First-principles data

When cubic Mn3B7O13I boracite is calculated with r2SCAN+U shifted to the HSE06 gap, the direct optical absorption onset E_onset at 10 μm⁻¹ is 6.15 eV, the α at 589 nm (direct transitions only) is 0.00 per μm and the ideal PCE at 0.5 μm absorber thickness (direct transitions only) is 0.0 %.
When Cs2PaCl6 (cesium hexachloroprotactinate(IV)) [Fm-3m, cubic] is calculated with r2SCAN+rVV10 shifted to the HSE06 gap, the direct optical absorption onset E_onset at 10 μm⁻¹ is 6.81 eV, the α at 589 nm (direct transitions only) is 0.00 per μm and the ideal PCE at 0.5 μm absorber thickness (direct transitions only) is 0.0 %.
When Ba2AlNbO6 [Fm-3m] is calculated with r2SCAN shifted to the HSE06 gap, the direct optical absorption onset E_onset at 10 μm⁻¹ is 4.95 eV, the α at 589 nm (direct transitions only) is 0.00 per μm and the ideal PCE at 0.5 μm absorber thickness (direct transitions only) is 0.0 %.
We ran r2SCAN shifted to the HSE06 gap on RhAlAc2O6 [Fm-3m, cubic] and found that its direct optical absorption onset E_onset at 10 μm⁻¹ is 5.76 eV, its α at 589 nm (direct transitions only) is 0.00 per μm and its ideal PCE at 0.5 μm absorber thickness (direct transitions only) is 0.3 %.
When double perovskite WCdBa2O6 is calculated with r2SCAN shifted to the HSE06 gap, the direct optical absorption onset E_onset at 10 μm⁻¹ is 4.91 eV, the α at 589 nm (direct transitions only) is 0.00 per μm and the ideal PCE at 0.5 μm absorber thickness (direct transitions only) is 0.0 %.
When FeC4PH12Br4 [F-43m, cubic] is calculated with r2SCAN+rVV10 shifted to the HSE06 gap, the direct optical absorption onset E_onset at 10 μm⁻¹ is 3.64 eV, the α at 589 nm (direct transitions only) is 0.00 per μm and the ideal PCE at 0.5 μm absorber thickness (direct transitions only) is 2.1 %.
We ran r2SCAN shifted to the HSE06 gap on NaCl-type cesium fluoride and found that its direct optical absorption onset E_onset at 10 μm⁻¹ is 8.60 eV, its α at 589 nm (direct transitions only) is 0.00 per μm and its ideal PCE at 0.5 μm absorber thickness (direct transitions only) is 0.0 %.
When BaGe2S5 [Fd-3m, cubic] is calculated with r2SCAN+rVV10 shifted to the HSE06 gap, the direct optical absorption onset E_onset at 10 μm⁻¹ is 4.02 eV, the α at 589 nm (direct transitions only) is 0.00 per μm and the ideal PCE at 0.5 μm absorber thickness (direct transitions only) is 1.0 %.
We ran r2SCAN+rVV10 shifted to the HSE06 gap on PuRbFr2Cl6 [Fm-3m, cubic] and found that its direct optical absorption onset E_onset at 10 μm⁻¹ is 6.28 eV, its α at 589 nm (direct transitions only) is 0.00 per μm and its ideal PCE at 0.5 μm absorber thickness (direct transitions only) is 0.0 %.
When CuYCs2Br6 [Fm-3m, cubic] is calculated with r2SCAN+rVV10 shifted to the HSE06 gap, the direct optical absorption onset E_onset at 10 μm⁻¹ is 4.42 eV, the α at 589 nm (direct transitions only) is 0.00 per μm and the ideal PCE at 0.5 μm absorber thickness (direct transitions only) is 0.0 %.
We ran r2SCAN+rVV10 shifted to the HSE06 gap on AgPmFr2Br6 [Fm-3m, cubic] and found that its direct optical absorption onset E_onset at 10 μm⁻¹ is 4.95 eV, its α at 589 nm (direct transitions only) is 0.00 per μm and its ideal PCE at 0.5 μm absorber thickness (direct transitions only) is 0.0 %.
We ran r2SCAN+U shifted to the HSE06 gap on Ni2TiO4 [Fd-3m] and found that its direct optical absorption onset E_onset at 10 μm⁻¹ is 5.15 eV, its α at 589 nm (direct transitions only) is 0.00 per μm and its ideal PCE at 0.5 μm absorber thickness (direct transitions only) is 0.0 %.